DFT results

compound & symmetry & functional & result \\
\hline
tetragonal Ca$_4$Ag$_3$Au & P4/mmm & r2SCAN meta-GGA & elastic modulus c$_{11}$ 61.2 GPa; elastic modulus c$_{12}$ 35.3 GPa; elastic modulus c$_{13}$ 34.4 GPa; elastic modulus c$_{33}$ 61.1 GPa; elastic modulus c$_{44}$ 19.2 GPa; elastic modulus c$_{66}$ 18.9 GPa \\
monoclinic Ba$_4$Zn$_3$Ga$_2$ & C2/m & r2SCAN meta-GGA & elastic modulus c$_{11}$ 32.4 GPa; elastic modulus c$_{12}$ 14.9 GPa; elastic modulus c$_{13}$ 21.7 GPa; elastic modulus c$_{22}$ 60.1 GPa; elastic modulus c$_{23}$ 13.5 GPa; elastic modulus c$_{33}$ 35.7 GPa \\